Q: What does r²SCAN+rVV10 give for tetragonal Cl1 K1 Mg4 N2 Na2 P4 Th2 [#139]?
A: The volume of the conventional unit cell is 671.0 Å³ and the number of formula units Z is 2.

Q: What does rev-vdW-DF2 give for BSb [P-6m2]?
A: The cell volume (Z = 2) is 91.66 Å³.

Task: estimate the DFT (r2SCAN) result for orthorhombic barium tantalum oxide (BaTa6O16) [#38].
Answer: unit cell volume (Z = 2) 603.5 Å³ and volume per atom 13.12 Å³

Q: What does DFT (PBEsol) give for L12 LaPd3 [#221]?
A: The cell volume V is 71.54 Å³ and the number of atoms in the cell is 4.

Task: estimate the DFT (LDA) result for In3Al2P3Sb2 [R3m].
Answer: unit cell volume (hexagonal axes) 785.5 Å³ and number of formula units Z 3

Q: What does hybrid DFT (HSE06) give for hexagonal Ca1 I1 N1 Sr1 [#186]?
A: The conventional cell volume (Z = 2) is 198.8 Å³.

Task: estimate the DFT (r2SCAN) result for cubic intermetallic Ni2CuAl [#225].
Answer: unit-cell volume 180.0 Å³ and number of atoms in the cell 16

Q: What does DFT (r2SCAN) give for TlHgCl3 [Pnma]?
A: The unit cell volume (20 atoms) is 570.6 Å³ and the volume per atom is 28.53 Å³.

Task: estimate the DFT (r2SCAN) result for orthorhombic scandium niobium phosphide (ScNbP) [#62].
Answer: cell volume (12 atoms) 205.2 Å³ and volume per atom 17.10 Å³

Q: What does DFT (PBE) give for κ-Hf9W4Co?
A: The cell volume (28 atoms) is 553.6 Å³.

Task: estimate the DFT (PBE) result for tetragonal Hg5 S2 Se3 [#119].
Answer: unit cell volume 584.1 Å³, number of formula units Z 2 and volume per atom 29.20 Å³

Task: estimate the PET-OMat-S (machine-learned potential) result for rhombohedral ordered Sr1.5Ca0.5Rh3Mg [#160].
Answer: unit cell volume (hexagonal axes, 36 atoms) 727.3 Å³